First-principles data

1. orthorhombic PdSiSe (No. 29): r²SCAN+rVV10 cell volume V 212.0 Å³, number of formula units Z 4
2. tetragonal InPbSe2 (No. 123): AM05 cell volume V 107.7 Å³, number of formula units Z 1, volume per atom 26.93 Å³